DFT results

r2SCAN meta-GGA gives orthorhombic KVO₂(SO₄) (space group P2₁2₁2₁) a phonon cutoff frequency of 1296 cm-1, an ωLO,max at Γ of 1296 cm-1, a ⟨ωph⟩ of 452 cm-1, a first-moment Debye temperature of 867 K, a maximum phonon gap width Δω_max of 96 cm-1 and a ZPE of 84.0 meV per atom.
r2SCAN meta-GGA gives monoclinic Ga(SO₄)F (space group C2/c) a phonon cutoff frequency of 1270 cm-1, an ωLO,max at Γ of 1270 cm-1, a ⟨ωph⟩ of 489 cm-1, a first-moment Debye temperature of 938 K, a maximum phonon gap width Δω_max of 391 cm-1 and a ZPE of 90.9 meV per atom.
r²SCAN+rVV10 gives NiAs-type lanthanum monoiodide (remark: may be too low, without LO-TO splitting) a phonon cutoff frequency of 139 cm-1.
r²SCAN+U predicts that rhombohedral Zn₂Al₃CrO₈ (space group R3̄m) has a phonon cutoff frequency of 800 cm-1, an ωLO,max at Γ of 789 cm-1, a ⟨ωph⟩ of 440 cm-1, a first-moment Debye temperature of 845 K, a maximum phonon gap width Δω_max of 0 cm-1 and a ZPE of 81.9 meV per atom.
r2SCAN meta-GGA predicts that trigonal La₃Ga₃Al₂SnO₁₄ (space group P321) has a phonon cutoff frequency of 840 cm-1, an ωLO,max at Γ of 840 cm-1, a ⟨ωph⟩ of 370 cm-1, a first-moment Debye temperature of 710 K, a maximum phonon gap width Δω_max of 31 cm-1 and a ZPE of 68.9 meV per atom.
r2SCAN meta-GGA gives KGa3 (space group I-4m2) a phonon cutoff frequency of 286 cm-1, an ωLO,max at Γ of 285 cm-1, a ⟨ωph⟩ of 130 cm-1, a first-moment Debye temperature of 249 K, a maximum phonon gap width Δω_max of 26 cm-1 and a ZPE of 24.1 meV per atom.
r²SCAN+rVV10 predicts that monoclinic Ge(SO₄)₂ (germanium(IV) sulfate) (space group C2/c) has a phonon cutoff frequency of 1424 cm-1, an ωLO,max at Γ of 1424 cm-1, a ⟨ωph⟩ of 532 cm-1, a first-moment Debye temperature of 1020 K, a maximum phonon gap width Δω_max of 237 cm-1 and a ZPE of 98.9 meV per atom.
r2SCAN meta-GGA predicts that Sr3CuPtO6 (space group C2/c) has a phonon cutoff frequency of 626 cm-1, a ⟨ωph⟩ of 297 cm-1, a first-moment Debye temperature of 569 K, a maximum phonon gap width Δω_max of 13 cm-1, a ZPE of 55.2 meV per atom and a cv at 298 K of 0.365 kJ/(kg K).
r²SCAN+U predicts that monoclinic MnNbO₄ (space group C2/m) has a phonon cutoff frequency of 982 cm-1, an ωLO,max at Γ of 976 cm-1, a ⟨ωph⟩ of 376 cm-1, a first-moment Debye temperature of 722 K, a maximum phonon gap width Δω_max of 28 cm-1 and a ZPE of 70.0 meV per atom.
r²SCAN+U gives tetragonal BiFeTaO₆ (space group P4₂nm) (remark: has imaginary modes; may be too low, without LO-TO splitting) a phonon cutoff frequency of 780 cm-1.
r²SCAN+U predicts that Tl3VF6 (space group R-3m) has a phonon cutoff frequency of 544 cm-1 and an ωLO,max at Γ of 544 cm-1.
r²SCAN+rVV10 gives orthorhombic CuAsTe₃ (space group Cmc2₁) (remark: may be too low, without LO-TO splitting) a phonon cutoff frequency of 190 cm-1.
r2SCAN meta-GGA predicts that monoclinic Ba₂CaB₂S₆ (space group C2/m) has a phonon cutoff frequency of 888 cm-1, an ωLO,max at Γ of 888 cm-1, a ⟨ωph⟩ of 267 cm-1, a first-moment Debye temperature of 512 K, a maximum phonon gap width Δω_max of 331 cm-1 and a ZPE of 49.6 meV per atom.
r²SCAN+rVV10 predicts that orthorhombic Ag₂GeTe₃ (space group Cmc2₁) has a phonon cutoff frequency of 244 cm-1, an ωLO,max at Γ of 240 cm-1, a ⟨ωph⟩ of 108 cm-1, a first-moment Debye temperature of 207 K, a maximum phonon gap width Δω_max of 37 cm-1 and a ZPE of 20.1 meV per atom.
r2SCAN meta-GGA predicts that monoclinic Ba₂RuO₂Se₂ (space group C2/m) has a phonon cutoff frequency of 635 cm-1, a ⟨ωph⟩ of 200 cm-1, a first-moment Debye temperature of 383 K, a maximum phonon gap width Δω_max of 116 cm-1, a ZPE of 37.2 meV per atom and a cv at 298 K of 0.279 kJ/(kg K).
r²SCAN+rVV10 predicts that tetragonal MgCd₂ZnSe₄ (space group I4̄) has a phonon cutoff frequency of 314 cm-1, an ωLO,max at Γ of 314 cm-1, a ⟨ωph⟩ of 149 cm-1, a first-moment Debye temperature of 286 K, a maximum phonon gap width Δω_max of 60 cm-1 and a ZPE of 27.7 meV per atom.